Computed values

C15H19ClO3 (P-1) by r2SCAN+rVV10 -> elastic constant (C11) 15.4 GPa, elastic constant (C12) 9.3 GPa, elastic constant (C13) 6.3 GPa, elastic constant (C22) 14.0 GPa, elastic constant (C23) 5.9 GPa, elastic constant (C33) 13.3 GPa
Bi2TeI (R-3m) by r2SCAN+rVV10 -> elastic constant (C11) 53.8 GPa, elastic constant (C12) 16.3 GPa, elastic constant (C13) 14.4 GPa, elastic constant (C33) 22.0 GPa, elastic constant (C44) 10.6 GPa, elastic constant (C14) -6.6 GPa
PtCoCuS4 (#74) by DFT (r2SCAN) -> elastic constant (C44) 64.1 GPa, elastic constant (C55) 62.3 GPa, elastic constant (C66) 52.0 GPa
PtZr6O (#2) by DFT (r2SCAN) -> elastic constant (C44) 55.9 GPa, elastic constant (C55) 37.3 GPa, elastic constant (C66) 39.7 GPa, elastic constant (C14) 7.5 GPa, elastic constant (C15) 10.2 GPa, elastic constant (C16) 6.5 GPa